DFT results

r2SCAN+rVV10 predicts that PaY2Cs2S6 (C2/m, no. 12) has an energy above the convex hull of 0.0 meV atom⁻¹, an energy of cohesion of 5.35 eV atom⁻¹, a mass per unit volume of 4.17 g/cc and a SOC-corrected formation energy of -2.114 eV atom⁻¹.
PET-OMat-S (machine-learned potential) predicts that AlIn3SbAs3 (Pm) has a lowest zone-centre optic mode frequency (negative when imaginary) of 24.57 cm⁻¹.
r2SCAN+rVV10 gives C10H18N2O6Zn2 (P21/c) a bulk/shear modulus ratio of 2.19, a speed of longitudinal sound waves of 4.59 km/s, a transverse speed of sound of 2.45 km/s, a vm of 2.73 km/s, a θ_Debye of 408 K and a theoretical minimum κL of 1.3 W m⁻¹ K⁻¹.
HSE06 hybrid DFT gives CaHfPt2 (P4/mmm) a density of electronic states g(E) within roughly 0.2 eV on either side of the Fermi level of 0.432 states/eV per atom and a mean Fermi velocity ⟨vF⟩ of 6.426 10⁵ m/s.
r2SCAN meta-GGA gives Sc5As3 (Pnma, no. 62) a net magnetic moment μ of 0.00 μB per atom.
r2SCAN meta-GGA gives Ga2SiS (I-42d, no. 122) (at 300 K) a median mean free path of heat carriers of 180 nm, a median phonon group velocity (heat-carrying modes) of 3.0 km/s and a median τph (heat carriers) of 61 ps.
r2SCAN with HSE06 band edges predicts that Sr_{i} in Zr7Sr2O16 (R-3, no. 148) (in the growth that favours it most) has an energy of formation for net charge +2 with the electron chemical potential at the VBM of -2.26 eV and an energy of formation for net charge +1 with the electron chemical potential at the VBM of 2.16 eV.
DFT-LDA predicts that Rh2Ta (Cmcm, no. 63) has a V/N of 14.5 Å^3/atom.
r2SCAN0 gives huntite-type GdFe3B4O12 a calculated VBM–CBM gap of 5.28 eV.
r2SCAN+rVV10 predicts that C20H16CoN6O10 (P-1, no. 2) has an energy separation to the next valence band of the same spin of 0.13 eV and an E_VBM − E_VBM(opposite spin) of 0.58 eV.
r2SCAN+rVV10 predicts that CsRbSn2Sb2 (P3m1) has an absolute value of the nuclear quadrupole coupling constant of rubidium of 8.45 MHz and a highest zero-field quadrupole resonance frequency of the Rb nuclei of 4.22 MHz.
r2SCAN meta-GGA gives AgPtPd6 (Fm-3m, no. 225) a reflectance at 450 nm of 66 %, a reflectance at 550 nm of 68 %, a reflectance at 633 nm of 72 % and a reflectance at 650 nm of 72 %.
r2SCAN + SOC predicts that electrons in RbSmSe2 (R-3m) has a maximum PF/τ at 300 K of 12 ×10¹⁰ W/(m K² s), a maximum PF/τ at 600 K of 34 ×10¹⁰ W/(m K² s) and a maximum PF/τ at 900 K of 60 ×10¹⁰ W/(m K² s).
DFT (PBEsol) predicts that Ga2CuLiSe2S2 (C2, no. 5) has a speed of sound (longitudinal, polycrystalline) of 4.625 km/s, a vt (polycrystal) of 2.444 km/s and a Debye temperature from elastic constants of 297.8 K.
r2SCAN+rVV10 and r2SCAN gives AlCu2BiSe4 (I-42m, no. 121) (remark: signs depend on the cell's orientation) a piezoelectric constant e14 of 0.83 C m⁻² and a piezoelectric constant e36 of 0.20 C m⁻².
r2SCAN meta-GGA gives Sc4Co2In5 (P2/m) a plasma energy of 3.65 eV, an RMS Fermi velocity of 5.09 ×10⁵ m/s, a product of resistivity and mean free path of 20.9 ×10⁻¹⁶ Ω m², a smallest principal plasma frequency of 2.64 eV, a largest principal plasma frequency of 4.93 eV and a figure of merit ρλ along the optimal transport axis of 12.4 ×10⁻¹⁶ Ω m².
r2SCAN meta-GGA gives a (103)-oriented Mo7Ti surface (P4/mmm, no. 123) an E_surf of 3.30 J/m2.
r2SCAN+rVV10 predicts that PbCs2Br2Cl4 (I4/mmm, no. 139) has a DOS effective mass md* of the conduction band of 0.39 m_e, an effective conduction band density of states (300 K) of 6e+18 cm^-3, an effective hole mass of 1.8 m_e, a m*_DOS,h of 4.8 m_e, a NV (300 K) of 2.7e+20 cm^-3 and an energy separation between the two highest valence bands of 0.00 eV.
r2SCAN meta-GGA predicts that GaNi3Y4 (Pmm2, no. 25) has a ρλ along the worst axis of 64.9 ×10⁻¹⁶ Ω m².
r2SCAN meta-GGA gives In2PdCa (Cmcm, no. 63) an absorption cross section per unit volume of a small sphere in water from 400 to 700 nm of 18 μm²/μm³ and an absorption cross section per unit volume of a small sphere in water from 700 to 1350 nm of 6.0 μm²/μm³.
r2SCAN meta-GGA gives NbFeNaS3 (P21/m, no. 11) an avg. Bader vol. (Na) of 9.4 Å³, an avg. Bader vol. (Fe) of 11.5 Å³, an avg. Bader vol. (Nb) of 12.6 Å³ and an avg. Bader vol. (S) of 26.0 Å³.
r2SCAN meta-GGA gives Te2S (C2) a mass per unit volume of 4.96 g/cc, an E_compound − E_competing phases of 28 meV atom⁻¹ and an energy of cohesion of 2.47 eV atom⁻¹.
HSE06 hybrid DFT gives NiYRbCl6 (P312, no. 149) a calculated direct band gap of 5.00 eV.
r2SCAN+U predicts that IrRh2CoO8 (P2/m, no. 10) has an electric field gradient Vzz at Rh of -8.09 ×10²¹ V/m² and an electric field gradient asymmetry η at the rhodium nucleus of 0.07.
HSE06 hybrid DFT gives Ge_{Al} in glassy O60Al40 (mean over sites) (remark: this method failed its lab check; a learned potential made the glass) a transition level ε(+/0) measured from the VBM of 3.85 eV, a transition level ε(+/0) measured down from the CBM of 1.61 eV, a transition level ε(0/-) measured from the VBM of 3.03 eV, a transition level ε(0/-) measured down from the CBM of 2.43 eV, a transition level ε(+/-) measured from the VBM of 3.44 eV and a transition level ε(+/-) measured down from the CBM of 2.02 eV.
r2SCAN+U+rVV10 predicts that MnNBr3 (C2/m, no. 12) has an effective electron mass in the b direction of 1.8 m_e.
r2SCAN meta-GGA predicts that ordered Hf0.75Zr0.25N (R-3m, no. 166) has a mass per unit volume of 12.11 g/cc, an E_compound − E_competing phases of 43 meV atom⁻¹, an energy of cohesion of 7.39 eV atom⁻¹ and an electronic DOS g(EF) of 0.29 per eV per atom.
r2SCAN meta-GGA gives a nearest-neighbor B_{Ga}–B_{Ga} pair in GaN a ΔE relative to the closest pair (lowest found, q = 0, d = 4.5 Å) of -0.28 eV.
HSE06 hybrid DFT gives LiCr2IO6 (R3) a net magnetic moment μ of 0.00 μB per atom.
r2SCAN+rVV10 predicts that PdTlTe (C2/m, no. 12) has an average net Bader charge per Tl atom of 0.38 e, an average net Bader charge per Pd atom of -0.27 e and an average net Bader charge per Te atom of -0.11 e.
HSE06 hybrid DFT gives Zr2CN (P63/mmc, no. 194) a calculated VBM–CBM gap of 0.00 eV.
r2SCAN with HSE06 band edges predicts that V_{Be} in B3 BeS has a transition level ε(-/2-) measured from the VBM of 2.16 eV and a transition level ε(-/2-) measured down from the CBM of 1.93 eV.